Hf5NbC6 [C2/m]
functional: anisotropic Eliashberg theory in r2SCAN
anisotropic Eliashberg Tc (r2SCAN): 0.1 K